Calculated properties

Crystal & Symmetry & Functional & Fermi-level density of states [per eV per atom] \\
\hline
hexagonal Ag$_6$Pd$_3$La$_2$ & P$\bar{6}$2m, #189 & r2SCAN & 0.38 \\
monoclinic Pt$_5$Y$_2$B & Cm, #8 & r2SCAN & 0.21 \\
trigonal LaGeI & P$\bar{3}$m1, #164 & r2SCAN+rVV10 & 0.36 \\
trigonal Zn$_2$Au$_3$Sc & P$\bar{3}$m1, #164 & r2SCAN & 0.35 \\
orthorhombic Fe$_{14}$CrV & Cmmm, #65 & r2SCAN & 0.45 \\
orthorhombic AgCo$_5$Y$_{12}$ & Immm, #71 & r2SCAN & 0.70 \\
tetragonal Sn$_2$AlAgSr & I$\bar{4}$m2, #119 & r2SCAN & 0.29 \\
Sr7CaMn2Fe6O24 & Amm2 & r2SCAN+U & 0.12 \\